r2SCAN+rVV10 predicts that monoclinic ordered Mg₀.₇₅Zn₀.₂₅O (Cm) has a hydrostatic piezoelectric coefficient dh of 5.0 pC/N, a maximum shear piezoelectric coefficient of 30.9 pC/N and a max. thickness-shear k² of 34.0 %.
DFT-r2SCAN gives orthorhombic Bi₂₄Sb₂O₄₁ (P222) a hydrostatic piezoelectric coefficient dh of 0.0 pC/N, a maximum shear piezoelectric coefficient of 49.3 pC/N and a max. thickness-shear k² of 2.9 %.